Computed values

Calculations on bromellite (beryllium monoxide) (+3.6% shear, axes [11-20] and [1-100]) with PBEsol yield a calculated band gap of 7.50 eV. In experiments on unstrained BeO (P63mc), the band gap is 10.6 eV.
Calculations on Pb2TeI2 (P-3m1) with HSE06 yield a calculated band gap of 2.00 eV.
With r2SCAN, we obtain for Y2MgPd2 (P4/mbm) a calculated band gap of 0.00 eV.
With WC, we obtain for Ti5MnRh4 (P4/mmm) a calculated band gap of 0.00 eV.
With rVV10, we obtain for Ta2Pd (P4/nmm) (+2.25% shear, axes [001] and [100]) a calculated band gap of 0.00 eV.
With optB88-vdW, we obtain for V4Pt5Pd (P4/mmm) a calculated band gap of 0.00 eV.
Calculations on the (100) surface of V6Mo (C2/m) (13.3 Å film) with LDA yield a calculated band gap of 0.00 eV.
With HSE06, we obtain for Tl3InV2F9 (C2/m) a calculated band gap of 0.00 eV.